With r²SCAN, we obtain for IrRu4Y2B4 (Fmmm, #69) an average partial charge on yttrium by Bader partitioning of 1.78 e, an average partial charge on ruthenium by Bader partitioning of -0.42 e, an average partial charge on iridium by Bader partitioning of -0.93 e and an average partial charge on boron by Bader partitioning of -0.24 e.

With HSEsol, we obtain for orthorhombic zinc silicon nitride a calculated direct band gap of 5.26 eV.

Calculations on Sn2Cu6Ca (P4/mmm, #123) with r²SCAN yield a closest Cu–Cu contact distance of 2.50 angstrom, a closest Cu–Sn contact distance of 2.59 angstrom and a closest Ca–Sn contact distance of 3.34 angstrom.

Calculations on interstitial N in ScWN3 (P21/m) with DD-RSH-CAM (remark: further charges may be stable) yield a trap level Et − Ev (-/3-) of 2.86 eV and a trap depth Ec − Et (-/3-) of 0.04 eV.

Calculations on MoCeBaN4 (P21/m, #11) with r²SCAN yield a calculated direct band gap of 1.32 eV.

With r²SCAN, we obtain for a (010) slab of triclinic W2La2O9 (top layer 2 O, then La) a filled surface-state position with respect to the VB maximum of 0.46 eV and a mean in-plane tensile surface stress of 0.2 N/m.

With MS0, we obtain for a (010) slab of Al2Si2O7 (P21/c, #14) (4.7 Å thin film) a CBM depth below vacuum of 3.0 eV.

Calculations on SbS2 (C2/m, #12) with r²SCAN + SOC (remark: The undoped crystal's own electrons and holes change the coefficient by 10 μV/K or more up to 10¹⁹ per cm³ at 900 K, and the second set's often at heavier doping and lower temperature too. Those values hang on the gap, and on giving electrons and holes the same relaxation time. r2SCAN usually makes a gap too narrow. HSE06 gives these bands a gap of 1.34 eV) yield a Seebeck coefficient S (undoped, DOS scattering, 600 K) of -627 μV K⁻¹ and a Seebeck coefficient S (undoped, DOS scattering, 900 K) of -448 μV K⁻¹.

With r²SCAN, we obtain for Zr3TiC2Se2 (P3m1) a closest Ti–C contact distance of 2.24 angstrom, a closest Zr–C contact distance of 2.33 angstrom, a closest Ti–Se contact distance of 2.66 angstrom and a closest Zr–Se contact distance of 2.78 angstrom.

Calculations on VLuF6 (Fm-3m, #225) with v2-sregTM yield a DOS spin polarization near EF of 100 % and a max. atomic spin moment ms of 1.845 μ_B.

With r²SCAN+U, we obtain for Gd3Fe4CmO12 (Pm, #6) an electron effective mass along c of 3.1 m₀, a me*[010] of 12 m₀ and an electron mass parallel to the a-axis of 12 m₀.

With rVV10, we obtain for PtSnTiS6 (R3, #146) a directional harmonic mean hole mass ⟨1/mh*⟩⁻¹ of 0.956 m₀.

With r²SCAN+rVV10, we obtain for Rb2Se (110) grown on Pb2ZrTiO6 (100) [perovskite (110)] a shortest interatomic distance across the interface of 2.65 angstrom.

With r²SCAN, we obtain for Al7Mg6 (R-3m, #166) a superconducting pairing gap of 0.045 meV, a superconducting London penetration depth of 36 nm, a coherence length ξ of 3200 nm, an electronic specific heat coefficient γ including electron-phonon enhancement of 15 mJ/(K² mol of formula units), a DOS at EF summed over both spin channels of 0.36 per eV per atom and a plasma frequency ωp of 6.5 eV.

With HSE, we obtain for InCsBr2 (C2/c, #15) a calculated direct gap Eg,dir of 3.011 eV.

Calculations on the Sc self-interstitial (Sc(i)) in ScKO2 (R-3m, #166) (in the growth environment that most promotes this defect) with r²SCAN with HSE06 band edges (remark: further charges may be stable) yield a formation energy E_f of the defect with charge +3 for a Fermi level at the top of the valence band of -4.22 eV, a formation energy E_f of the defect with charge +2 for a Fermi level at the top of the valence band of -0.04 eV and a formation energy E_f of the defect with charge +1 for a Fermi level at the top of the valence band of 3.57 eV.

Calculations on SiO2 (100) (I-42d) grown on CaPtO3 (010) with r²SCAN+rVV10 yield a shortest interatomic distance across the interface of 1.69 angstrom.

Calculations on the (010) surface of Rb4Au2O (C2/m) (6.5 Å film) with GGA-PBEsol yield a surface ionisation energy of 3.1 eV.

With r²SCAN+U, we obtain for CuZn3W4O16 (P2) a formation energy from the elements of -2.0 eV per atom.

With GGA-PBEsol, we obtain for KLuPo2 (P63/mmc) a volume of 36 Å^3/atom.

Calculations on α-magnesium antimonide with r²SCAN+rVV10 yield a calculated band gap of 0.6 eV. When it is measured, the band gap is 0.82 eV (0 K).

Calculations on ThTe2 (P-3m1) with r²SCAN+D4 yield an exfoliation energy (E_exf) of 12.2 meV/Å^2.

Calculations on FeCrSc (C2/m, #12) with r²SCAN + SOC yield a magnetic anisotropy constant K of 0.45 MJ/m³, an E_MCA of 0.067 meV per magnetic atom, an anisotropy field of 2.8 T, a κ (magnetic hardness) of 1.85, a theoretical (BH)_max of 33 kJ/m³ and a net spin magnetization of 0.41 T.

With r²SCAN, we obtain for ordered Hf0.75Ti0.25In (Pmna, #53) a magnetic moment of 0.0 μB/atom.